{"formula": "Sr2PdSnO6", "sg": "P21/c, no. 14", "xc": "r2SCAN meta-GGA", "effective mass of holes at 10° to the a-axis [m_0]": 2.3, "effective hole mass parallel to b [m_0]": 2.4, "valence-band hole effective mass at an angle of 10° to the reciprocal axis c* [m_0]": 3.0}
{"formula": "Cs2Rb3UO6", "sg": "C2/m, no. 12", "xc": "r2SCAN meta-GGA", "valence-band hole effective mass at an angle of 12° to the reciprocal axis c* [m_0]": 3.2, "effective mass of holes at 12° to the a-axis [m_0]": 4.5, "effective hole mass parallel to b [m_0]": 5.1}
{"formula": "OsSi2", "sg": "Cmce, no. 64", "xc": "r2SCAN meta-GGA", "effective hole mass parallel to b [m_0]": 0.45, "hole eff. mass (c direction) [m_0]": 0.60, "hole mass along the a-axis [m_0]": 0.60}
{"formula": "Na2LaBiTe4", "sg": "P2/m, no. 10", "xc": "r2SCAN+rVV10", "effective mass of holes at 15° to the a-axis [m_0]": 0.35, "valence-band hole effective mass at an angle of 15° to the reciprocal axis c* [m_0]": 0.81, "effective hole mass parallel to b [m_0]": 1.1}
{"formula": "Bi2SeSI2", "sg": "Pm, no. 6", "xc": "r2SCAN+rVV10", "effective mass of holes at an angle of 5° to [101] [m_0]": 1.0, "effective hole mass parallel to b [m_0]": 1.7, "effective mass of holes at an angle of 11° to [10−1] [m_0]": 2.8}
{"formula": "Ba3Cr2O8", "sg": "Cc", "xc": "r2SCAN+U", "effective hole mass parallel to b [m_0]": 6.5, "hole mass along the a-axis [m_0]": 8.0, "effective mass of holes along c* [m_0]": 27}
{"formula": "CsRbMgPb", "sg": "Ama2, no. 40", "xc": "r2SCAN meta-GGA", "hole eff. mass (c direction) [m_0]": 1.2, "hole mass along the a-axis [m_0]": 2.3, "effective hole mass parallel to b [m_0]": 4.8}
{"formula": "LiTl2MnBr5", "sg": "Cmc21, no. 36", "xc": "r2SCAN+U+rVV10", "hole mass along the a-axis [m_0]": 0.68, "hole eff. mass (c direction) [m_0]": 0.83, "effective hole mass parallel to b [m_0]": 5.5}
{"formula": "AgMn6(P3O10)(P2O7)2", "sg": "P21/m", "xc": "r2SCAN+U", "valence-band hole effective mass at an angle of 5° to the reciprocal axis c* [m_0]": 1.5, "effective mass of holes at 5° to the a-axis [m_0]": 5.7}
{"formula": "Lu2MgFeO6", "sg": "P-1, no. 2", "xc": "r2SCAN+U", "effective mass of holes at an angle of 5° to [011] [m_0]": 2.8, "hole effective mass m_h* at 4° from the (100) normal [m_0]": 8.9, "effective mass of holes at an angle of 4° to [01−1] [m_0]": 28}
{"formula": "Nb9O21(AsO4)", "sg": "C2, no. 5", "xc": "r2SCAN meta-GGA", "effective hole mass parallel to b [m_0]": 3.5, "hole effective mass m_h* at 3° from [001] [m_0]": 10, "hole effective mass m_h* at 3° from the (100) normal [m_0]": 11}
{"formula": "NaCuH3", "sg": "P-1", "xc": "r2SCAN meta-GGA", "effective mass of holes at 5° to the a-axis [m_0]": 0.53, "effective mass of holes at an angle of 7° to [01−1] [m_0]": 1.9, "effective mass of holes at an angle of 13° to [011] [m_0]": 2.4}